DFT results

Formula; Space group; Theory; ΔE_mix vs. P4mm RbNaMg2As2 and P4mm RbNaZn2As2 [meV per atom]
Zn3MgNa2Rb2As4; Fmm2; r²SCAN; -2.160